DFT results

Crystal	Space group	Method	Result
Zr2Rh6B	Fm-3m	r2SCAN meta-GGA	Vzz(Zr) 0.00 ×10²¹ V/m²; Vzz(Rh) -3.10 ×10²¹ V/m²; asymmetry parameter η of the Rh EFG tensor 0.00; Vzz(B) 0.00 ×10²¹ V/m²
Bi4Mg2Sr3	C2/m	r2SCAN+rVV10	Vzz(Mg) 0.26 ×10²¹ V/m²; asymmetry parameter η of the Mg EFG tensor 0.60; Mg quadrupolar coupling constant CQ (absolute value) 1.23 MHz; frequency of the uppermost Mg NQR line 0.348 MHz
CuLaCa	Cmcm	r2SCAN meta-GGA	Vzz(Ca) 1.71 ×10²¹ V/m²; asymmetry parameter η of the Ca EFG tensor 0.71; Ca quadrupolar coupling constant CQ (absolute value) 1.68 MHz; frequency of the uppermost Ca NQR line 0.342 MHz; Vzz(La) -7.92 ×10²¹ V/m²; asymmetry parameter η of the La EFG tensor 0.10
MoCs3F8	I-42m	r2SCAN+U	Vzz(Mo) 11.9 ×10²¹ V/m²; asymmetry parameter η of the Mo EFG tensor 0.00; Mo quadrupolar coupling constant CQ (absolute value) 6.32 MHz; frequency of the uppermost Mo NQR line 1.90 MHz
BaYAuSi3	Fmmm	r2SCAN meta-GGA	Vzz(Ba) 1.94 ×10²¹ V/m²; asymmetry parameter η of the Ba EFG tensor 0.29; Ba quadrupolar coupling constant CQ (absolute value) 11.1 MHz; frequency of the uppermost Ba NQR line 5.61 MHz; Vzz(Y) -1.01 ×10²¹ V/m²
Ca2CuAl4Ge2	I4/mmm	r2SCAN meta-GGA	Vzz(Ge) 1.02 ×10²¹ V/m²; asymmetry parameter η of the Ge EFG tensor 0.00; Ge quadrupolar coupling constant CQ (absolute value) 4.82 MHz; frequency of the uppermost Ge NQR line 0.803 MHz
Ca3AuAl3Si2	P-62m	r2SCAN meta-GGA	Vzz(Ca) -0.66 ×10²¹ V/m²; asymmetry parameter η of the Ca EFG tensor 0.14; Ca quadrupolar coupling constant CQ (absolute value) 0.651 MHz; frequency of the uppermost Ca NQR line 0.139 MHz; Vzz(Al) -1.20 ×10²¹ V/m²; asymmetry parameter η of the Al EFG tensor 0.45
InHf3N2	P63/mmc	r2SCAN meta-GGA	Vzz(In) -21.1 ×10²¹ V/m²; asymmetry parameter η of the In EFG tensor 0.00; In quadrupolar coupling constant CQ (absolute value) 393 MHz; frequency of the uppermost In NQR line 65.5 MHz; Vzz(N) -0.32 ×10²¹ V/m²; asymmetry parameter η of the N EFG tensor 0.00
CH5N5O	Fdd2	r2SCAN+rVV10	Vzz(C) -1.57 ×10²¹ V/m²; asymmetry parameter η of the C EFG tensor 0.98; Vzz(O) 13.1 ×10²¹ V/m²; asymmetry parameter η of the O EFG tensor 0.60; O quadrupolar coupling constant CQ (absolute value) 8.12 MHz; frequency of the uppermost O NQR line 2.29 MHz
NbAg3Cl8	C222	r2SCAN+rVV10	Vzz(Nb) -6.65 ×10²¹ V/m²; asymmetry parameter η of the Nb EFG tensor 0.07; Nb quadrupolar coupling constant CQ (absolute value) 51.4 MHz; frequency of the uppermost Nb NQR line 8.57 MHz
K3PuV2O8	C2/m	r2SCAN+U	Vzz(V) -0.81 ×10²¹ V/m²; asymmetry parameter η of the V EFG tensor 0.40; V quadrupolar coupling constant CQ (absolute value) 1.02 MHz; frequency of the uppermost V NQR line 0.215 MHz
In4Rh2LaBa	Amm2	r2SCAN meta-GGA	Vzz(Ba) -4.64 ×10²¹ V/m²; asymmetry parameter η of the Ba EFG tensor 0.89; Ba quadrupolar coupling constant CQ (absolute value) 26.5 MHz; frequency of the uppermost Ba NQR line 14.9 MHz; Vzz(La) 6.35 ×10²¹ V/m²; asymmetry parameter η of the La EFG tensor 0.40
Mn3TlK4Br12	Im-3m	r2SCAN+U+rVV10	Vzz(K) 0.24 ×10²¹ V/m²; asymmetry parameter η of the K EFG tensor 0.00; K quadrupolar coupling constant CQ (absolute value) 0.355 MHz; frequency of the uppermost K NQR line 0.178 MHz; Vzz(Tl) 0.00 ×10²¹ V/m²; Vzz(Mn) -2.46 ×10²¹ V/m²
InPtRhTi	I-4m2	r2SCAN meta-GGA	Vzz(Ti) -0.60 ×10²¹ V/m²; asymmetry parameter η of the Ti EFG tensor 0.00; Ti quadrupolar coupling constant CQ (absolute value) 3.59 MHz; frequency of the uppermost Ti NQR line 0.769 MHz; Vzz(Rh) -3.56 ×10²¹ V/m²; asymmetry parameter η of the Rh EFG tensor 0.00
SnZnIrCa	Cmc2_1	r2SCAN meta-GGA	Vzz(Ca) -3.46 ×10²¹ V/m²; asymmetry parameter η of the Ca EFG tensor 0.92; Ca quadrupolar coupling constant CQ (absolute value) 3.41 MHz; frequency of the uppermost Ca NQR line 0.664 MHz; Vzz(Zn) 4.78 ×10²¹ V/m²; asymmetry parameter η of the Zn EFG tensor 0.07
Sn2Na2RbI7	Imm2	r2SCAN+rVV10	Vzz(Rb) 0.35 ×10²¹ V/m²; asymmetry parameter η of the Rb EFG tensor 0.91; Rb quadrupolar coupling constant CQ (absolute value) 1.12 MHz; frequency of the uppermost Rb NQR line 0.631 MHz; Vzz(Na) 0.077 ×10²¹ V/m²; asymmetry parameter η of the Na EFG tensor 0.88
LaAg6Si2	P4/mmm	r2SCAN meta-GGA	Vzz(La) 4.18 ×10²¹ V/m²; asymmetry parameter η of the La EFG tensor 0.00; La quadrupolar coupling constant CQ (absolute value) 20.8 MHz; frequency of the uppermost La NQR line 4.46 MHz; Vzz(Si) 2.13 ×10²¹ V/m²; asymmetry parameter η of the Si EFG tensor 0.00
ZnRhBa2N	P4/mmm	r2SCAN+rVV10	Vzz(Ba) -22.6 ×10²¹ V/m²; asymmetry parameter η of the Ba EFG tensor 0.06; Ba quadrupolar coupling constant CQ (absolute value) 129 MHz; frequency of the uppermost Ba NQR line 64.5 MHz; Vzz(Rh) -15.4 ×10²¹ V/m²; asymmetry parameter η of the Rh EFG tensor 0.00
Ru2ThB2	Fddd	r2SCAN meta-GGA	Vzz(Th) 10.9 ×10²¹ V/m²; asymmetry parameter η of the Th EFG tensor 0.32; Th quadrupolar coupling constant CQ (absolute value) 817 MHz; frequency of the uppermost Th NQR line 240 MHz; Vzz(Ru) 11.8 ×10²¹ V/m²; asymmetry parameter η of the Ru EFG tensor 0.28
NdRbO2	R-3m	r2SCAN meta-GGA	Vzz(Rb) -9.63 ×10²¹ V/m²; asymmetry parameter η of the Rb EFG tensor 0.00; Rb quadrupolar coupling constant CQ (absolute value) 31.1 MHz; frequency of the uppermost Rb NQR line 15.5 MHz; Vzz(O) 0.55 ×10²¹ V/m²; asymmetry parameter η of the O EFG tensor 0.00
Pt2LuSi	Pnma	r2SCAN meta-GGA	Vzz(Lu) -10.6 ×10²¹ V/m²; asymmetry parameter η of the Lu EFG tensor 0.41; Lu quadrupolar coupling constant CQ (absolute value) 893 MHz; frequency of the uppermost Lu NQR line 188 MHz; Vzz(Si) 1.63 ×10²¹ V/m²
Nb2ScB4	Immm	r2SCAN meta-GGA	Vzz(Sc) 1.22 ×10²¹ V/m²; asymmetry parameter η of the Sc EFG tensor 0.18; Sc quadrupolar coupling constant CQ (absolute value) 6.47 MHz; frequency of the uppermost Sc NQR line 1.38 MHz; Vzz(Nb) 5.35 ×10²¹ V/m²; asymmetry parameter η of the Nb EFG tensor 0.48
Al2ZnSc	Cmcm	r2SCAN meta-GGA	Vzz(Sc) 1.57 ×10²¹ V/m²; asymmetry parameter η of the Sc EFG tensor 0.18; Sc quadrupolar coupling constant CQ (absolute value) 8.35 MHz; frequency of the uppermost Sc NQR line 1.78 MHz; Vzz(Zn) -1.66 ×10²¹ V/m²; asymmetry parameter η of the Zn EFG tensor 0.98
Au3Ca2Sb	Fmmm	r2SCAN meta-GGA	Vzz(Sb) -16.5 ×10²¹ V/m²; asymmetry parameter η of the Sb EFG tensor 0.08; Sb quadrupolar coupling constant CQ (absolute value) 217 MHz; frequency of the uppermost Sb NQR line 65.1 MHz
sarabauite (CaSb10O10S6)	-	r2SCAN meta-GGA	Vzz(Ca) 1.90 ×10²¹ V/m²; asymmetry parameter η of the Ca EFG tensor 0.57; Ca quadrupolar coupling constant CQ (absolute value) 1.88 MHz; frequency of the uppermost Ca NQR line 0.388 MHz
WVNb6	Amm2	r2SCAN meta-GGA	Vzz(V) 0.22 ×10²¹ V/m²; asymmetry parameter η of the V EFG tensor 0.54; V quadrupolar coupling constant CQ (absolute value) 0.274 MHz; frequency of the uppermost V NQR line 0.057 MHz; Vzz(W) -2.97 ×10²¹ V/m²; asymmetry parameter η of the W EFG tensor 0.03
PbInFr	P4/nmm	r2SCAN meta-GGA	Vzz(Fr) 0.10 ×10²¹ V/m²; asymmetry parameter η of the Fr EFG tensor 0.00; Vzz(In) -6.99 ×10²¹ V/m²; asymmetry parameter η of the In EFG tensor 0.00; In quadrupolar coupling constant CQ (absolute value) 130 MHz; frequency of the uppermost In NQR line 21.7 MHz
CaMgSi	Pnma	r2SCAN meta-GGA	Vzz(Ca) 1.24 ×10²¹ V/m²; asymmetry parameter η of the Ca EFG tensor 0.26; Ca quadrupolar coupling constant CQ (absolute value) 1.23 MHz; frequency of the uppermost Ca NQR line 0.261 MHz; Vzz(Mg) 0.51 ×10²¹ V/m²; asymmetry parameter η of the Mg EFG tensor 0.35
Cr3B7O13Br	F-43c	r2SCAN+U	Vzz(Cr) -3.94 ×10²¹ V/m²; asymmetry parameter η of the Cr EFG tensor 0.00; Cr quadrupolar coupling constant CQ (absolute value) 14.3 MHz; frequency of the uppermost Cr NQR line 7.14 MHz; Vzz(Br) -0.034 ×10²¹ V/m²; asymmetry parameter η of the Br EFG tensor 0.00
CuBa2	C2/m	r2SCAN+rVV10	Vzz(Cu) -4.50 ×10²¹ V/m²; asymmetry parameter η of the Cu EFG tensor 0.85; Cu quadrupolar coupling constant CQ (absolute value) 23.9 MHz; frequency of the uppermost Cu NQR line 13.3 MHz
AgPt3Y4	R-3m	r2SCAN meta-GGA	Vzz(Ag) -1.87 ×10²¹ V/m²; asymmetry parameter η of the Ag EFG tensor 0.00
EuHfP2O8	C2/m	r2SCAN meta-GGA	Vzz(Eu) -12.8 ×10²¹ V/m²; asymmetry parameter η of the Eu EFG tensor 0.80; Eu quadrupolar coupling constant CQ (absolute value) 278 MHz; frequency of the uppermost Eu NQR line 76.1 MHz; Vzz(Hf) -19.4 ×10²¹ V/m²; asymmetry parameter η of the Hf EFG tensor 0.35